Computed values

Formula & Space group & System & Functional & Remark & Result \\
\hline
AgN2P & I-42d, no. 122 & electron carriers & r²SCAN + SOC & - & Seebeck coefficient at 600 K (doping 1e+18 per cm³) -489 μV/K; Seebeck coefficient at 600 K (doping 1e+19 per cm³) -294 μV/K; Seebeck coefficient at 600 K (doping 1e+20 per cm³) -122 μV/K \\
AsHgP & R3m, no. 160 & - & r²SCAN and r²SCAN+rVV10 & signs depend on the cell's orientation & ions' part of the Pockels coefficient (r33) 0.02 pm/V; ions' part of the Pockels coefficient (r51) -0.28 pm/V; ions' part of the Pockels coefficient (r22) -0.25 pm/V; ions' part of the Pockels coefficient (r13) -0.04 pm/V \\
Hf7O16Sr2 & R-3, no. 148 & - & r2SCAN & - & electron Frohlich coupling 4.44; electron polaron binding 360 meV; hole Frohlich coupling 5.05; hole polaron binding 414 meV; mean longitudinal polar phonon 76 meV \\
KNbxSb1−xO3 (x = 0.25)/NaxAg1−xNbO3 (x = 0.5), pseudomorphic on KNb0.25Sb0.75O3(001) & - & - & a dielectric-dependent hybrid + SOC & - & hole barrier from the first layer into the second -0.966 eV; calculated first layer's gap 3.201 eV; calculated second layer's gap 2.602 eV \\
CoFeSb2Ti2 & P-4m2, no. 115 & - & r2SCAN & - & electrons per atom (filled shells, Sb 5s) 1.5; band centre from the Fermi level (filled shells, Sb 5s) -10.31 eV; electrons per atom (filled shells, Sb 5p) 3.8; band centre from the Fermi level (filled shells, Sb 5p) -3.79 eV \\
KRhNpS3 & Cmcm & - & r²SCAN shifted to the HSE06 gap & - & calculated onset above band gap 0.22 eV; onset of direct absorption at 10 per μm 1.18 eV; direct absorption at 589 nm 53 per μm; efficiency of an ideal solar cell 0.5 μm thick by direct absorption 25.1 % \\
CoMn3 & Cmcm, no. 63 & - & r2SCAN & - & density 7.21 g/cm³; energy above competing phases 64 meV/atom; cohesive energy 3.71 eV/atom; states at Fermi level 0.46 per eV per atom \\
BaCaMnO4 & I4mm & +1% uniaxial strain along [001] & r²SCAN-L & - & net moment 0.0 μB/atom \\
AlCTi3 & Pm-3m, no. 221 & - & PBEsol+DMFT at 600 K with a fixed double counting & - & magnetic ions' share of the states at the poorer edge of the gap by DMFT, taken as 0 if there is no gap or a wide band sets it 0.00 % \\
InSbSn & R3m, no. 160 & - & rev-vdW-DF2 & - & density of states within about 0.4 eV of the Fermi level 0.421 states/eV per atom \\
In3MnNa3S8 & R-3m, no. 166 & - & r2SCAN & - & energy of formation -1.0 eV/atom \\
α-AlLiO6Si2 & - & Si on the Al site (SiAl), growth conditions giving the lowest defect formation energy & r²SCAN with HSE06 band edges & - & formation energy with Fermi level at valence band top (charge +1) -3.12 eV; formation energy with Fermi level at valence band top (charge 0) 3.30 eV; formation energy with Fermi level at valence band top (charge -1) 9.22 eV \\